formula; space group; system; method; min[E_CB2(k) − E_CB1(k)] for k near the CBM (HSE06, up to 5 eV) [eV]
Ga4Se3S; P63mc; carriers: electrons; HSE06 hybrid DFT; 0.00